Calculated properties

r2SCAN+rVV10 run on orthorhombic Ta2NbWSe8 (space group Pmm2), N_Se (next to 1 Ta and 2 W), on 1 of 16 sublattice sites finished: a-axis lattice constant = 3.391 Å, length of lattice vector b = 13.04 Å, lattice parameter c = 5.888 Å, average bond length at the dopant site (3 nearest neighbors) = 1.999 Å, relative change in volume per atom = -1.158 %